Computed values

a-Ge0.41Te0.24Se0.05S0.3
functional: r2SCAN
remark: a learned potential made the glass
static relative permittivity ε_r: 16.595

a-Si0.8Zn0.2O1.8
functional: r2SCAN
remark: a learned potential made the glass
static relative permittivity ε_r: 4.961

a-B0.5Si0.5O1.75
functional: r2SCAN
remark: a learned potential made the glass
static relative permittivity ε_r: 3.691

a-La0.54Y0.24Al0.22O1.5
functional: r2SCAN
remark: a learned potential made the glass
static relative permittivity ε_r: 19.9

a-Sn0.54Ge0.26W0.2O2.2
functional: r2SCAN
remark: a learned potential made the glass
static relative permittivity ε_r: 11.9

amorphous Si94La6 oxynitride with 35% N
functional: r2SCAN
remark: a learned potential made the glass
static relative permittivity ε_r: 6.46

amorphous Si57Mg43 oxynitride with 56% N
functional: r2SCAN
remark: a learned potential made the glass
static relative permittivity ε_r: 8.637

amorphous Ge20Ga15Se35Te30
functional: r2SCAN
remark: a learned potential made the glass
static relative permittivity ε_r: 16.8